* CoRuF6 (R-3), gap: own, wavelength: 193, period: 100, width: 30, height: 150: r²SCAN, with independent particles film's refractive index n at 193 nm 1.86, film's extinction coefficient k at 193 nm 0.37